Calculated properties

crystal, space group, system, theory, remark, result
Ni4Sb4Zr3, #121, -, r2SCAN+DMFT at 600 K with a fixed double counting, -, magnetic-ion contribution to the states at the poorer edge of the DMFT gap (0 if there is no gap or a wide band sets it) 0.00 %
AlCo8Si4, #166, "double counting: fixed, bands: pbesol, kelvin: 600", PBEsol+DMFT at 600 K with a fixed double counting, -, magnetic-ion contribution to the states at the poorer edge of the DMFT gap (0 if there is no gap or a wide band sets it) 0.00 %
Fe4GeTi3, #229, "double counting: fixed, bands: pbesol, kelvin: 600", PBEsol+DMFT at 600 K with a fixed double counting, -, magnetic-ion contribution to the states at the poorer edge of the DMFT gap (0 if there is no gap or a wide band sets it) 0.00 %
Cu3MoTe4, #215, -, PBEsol+DMFT at 600 K with a fixed double counting, -, magnetic-ion contribution to the states at the poorer edge of the DMFT gap (0 if there is no gap or a wide band sets it) 0.00 %
Nb5Fe3, P4/mmm, "double counting: fixed, bands: pbesol, kelvin: 600", PBEsol+DMFT at 600 K with a fixed double counting, -, magnetic-ion contribution to the states at the poorer edge of the DMFT gap (0 if there is no gap or a wide band sets it) 0.00 %
Ba2CaCu2HgO6 (Hg-1212), #123, -, r2SCAN+DMFT at 600 K with a fixed double counting, -, magnetic-ion contribution to the states at the poorer edge of the DMFT gap (0 if there is no gap or a wide band sets it) 0.00 %
Ge3Mn5, #193, -, PBEsol+DMFT at 600 K with a fixed double counting, -, magnetic-ion contribution to the states at the poorer edge of the DMFT gap (0 if there is no gap or a wide band sets it) 0.00 %; average long-lived magnetic moment of the Mn atoms from DMFT 2.73 μB
BCoPr, #129, -, r2SCAN+DMFT at 600 K with a fixed double counting, 4f levels left out, magnetic-ion contribution to the states at the poorer edge of the DMFT gap (0 if there is no gap or a wide band sets it) 0.00 %
CoRu2Y2, #64, "double counting: fixed, bands: r2scan, kelvin: 600", r2SCAN+DMFT at 600 K with a fixed double counting, -, magnetic-ion contribution to the states at the poorer edge of the DMFT gap (0 if there is no gap or a wide band sets it) 0.00 %
Ac5Rh2, #15, -, r2SCAN+DMFT at 600 K with a fixed double counting, -, magnetic-ion contribution to the states at the poorer edge of the DMFT gap (0 if there is no gap or a wide band sets it) 0.00 %
Fe3NiSi, R-3m, "double counting: fixed, bands: r2scan, kelvin: 600", r2SCAN+DMFT at 600 K with a fixed double counting, -, magnetic-ion contribution to the states at the poorer edge of the DMFT gap (0 if there is no gap or a wide band sets it) 0.00 %; average long-lived magnetic moment of the Fe atoms from DMFT 1.61 μB
C3N4Ti8, #12, -, r2SCAN+DMFT at 600 K with a fixed double counting, -, magnetic-ion contribution to the states at the poorer edge of the DMFT gap (0 if there is no gap or a wide band sets it) 0.00 %
AlCo6Pt, #166, "double counting: fixed, bands: r2scan, kelvin: 600", r2SCAN+DMFT at 600 K with a fixed double counting, -, magnetic-ion contribution to the states at the poorer edge of the DMFT gap (0 if there is no gap or a wide band sets it) 0.00 %
MgN8ScTi3V3, #8, "double counting: fixed, bands: r2scan, kelvin: 600", r2SCAN+DMFT at 600 K with a fixed double counting, -, magnetic-ion contribution to the states at the poorer edge of the DMFT gap (0 if there is no gap or a wide band sets it) 0.00 %
Al2Rh, #227, -, PBEsol+DMFT at 600 K with a fixed double counting, -, magnetic-ion contribution to the states at the poorer edge of the DMFT gap (0 if there is no gap or a wide band sets it) 0.00 %
Co3Si, #194, "double counting: fixed, bands: pbesol, kelvin: 600", PBEsol+DMFT at 600 K with a fixed double counting, -, magnetic-ion contribution to the states at the poorer edge of the DMFT gap (0 if there is no gap or a wide band sets it) 0.00 %
Fe8NbScZr2, #115, "double counting: fixed, bands: r2scan, kelvin: 600", r2SCAN+DMFT at 600 K with a fixed double counting, -, magnetic-ion contribution to the states at the poorer edge of the DMFT gap (0 if there is no gap or a wide band sets it) 0.00 %
Fe3MnSi4, #146, "double counting: fixed, bands: r2scan, kelvin: 600", r2SCAN+DMFT at 600 K with a fixed double counting, -, magnetic-ion contribution to the states at the poorer edge of the DMFT gap (0 if there is no gap or a wide band sets it) 0.00 %
Al3ReTi2, #194, "double counting: fixed, bands: pbesol, kelvin: 600", PBEsol+DMFT at 600 K with a fixed double counting, -, magnetic-ion contribution to the states at the poorer edge of the DMFT gap (0 if there is no gap or a wide band sets it) 0.00 %
Be3Co3Rh4, #123, "double counting: fixed, bands: pbesol, kelvin: 600", PBEsol+DMFT at 600 K with a fixed double counting, -, magnetic-ion contribution to the states at the poorer edge of the DMFT gap (0 if there is no gap or a wide band sets it) 0.00 %
LuO6RuSr2 double perovskite, -, -, PBEsol+DMFT at 600 K, -, magnetic-ion contribution to the states at the poorer edge of the DMFT gap (0 if there is no gap or a wide band sets it) 51 %
Al3Fe8, #166, -, r2SCAN+DMFT at 600 K with a fixed double counting, -, magnetic-ion contribution to the states at the poorer edge of the DMFT gap (0 if there is no gap or a wide band sets it) 0.00 %
Al8Fe4Sc, #139, -, r2SCAN+DMFT at 600 K with a fixed double counting, -, magnetic-ion contribution to the states at the poorer edge of the DMFT gap (0 if there is no gap or a wide band sets it) 0.00 %
F6MnSn, #148, "double counting: following, bands: r2scan, kelvin: 1200", r2SCAN+DMFT at 1200 K with no U on the anions, -, magnetic-ion contribution to the states at the poorer edge of the DMFT gap (0 if there is no gap or a wide band sets it) 0.00 %